Computed values

compound, symmetry, method, ρλ along the worst axis [×10⁻¹⁶ Ω m²]
Pd5YGe, "P4/mmm, #123", r2SCAN, 31.8
Mo4NbHf, "Cmmm, #65", r2SCAN, 14.9
Pd8TaTi2, "C2/m, #12", r2SCAN, 31.1
La4PCl5, "C2/m, #12", r2SCAN+rVV10, 220
TiHf3Sb2As2, "P3m1, #156", r2SCAN, 57.7
IrBaN, "P4_2/mmc, #131", r2SCAN, 56.5
BaSr2Au, R-3m, r2SCAN, 560
Mg17RhZn11, Cm, r2SCAN, 20.6
Fe4NbTi5, "P4/mmm, #123", r2SCAN, 39.5
Co2SrSbN, "Cmcm, #63", r2SCAN, 74.6
Ga4PtRh, "P4/mmm, #123", r2SCAN, 8.70
La3Ir2Pt2Si4, Immm, r2SCAN, 31.6
Sn2In3IrCa3, "P-62m, #189", r2SCAN, 20.0
Au2Cu3Sc4, "C2/m, #12", r2SCAN, 20.4
Mg6NiPt5, Cmmm, r2SCAN, 15.0
SnIn5La2, "Pbam, #55", r2SCAN, 17.6